{"compound": "gallium", "space_group": "#166", "method": "r²SCAN", "unit cell volume (hexagonal axes, 36 atoms) [Å³]": 781.6, "volume per atom [Å³]": 21.71}
{"compound": "Zr2Ag", "space_group": "#139", "method": "AM05", "unit cell volume (Z = 2) [Å³]": 123.5}
{"compound": "BaHfSe3", "space_group": "#194", "method": "r²SCAN+rVV10", "unit cell volume (10 atoms) [Å³]": 280.2}
{"compound": "Ti2WAl9", "space_group": "#69", "method": "EAM (force field)", "remark": "doubtful: it relaxed to a cell whose proportions differ from the given one's by over 8%", "unit cell volume [Å³]": 807.4, "number of atoms in the cell": 48}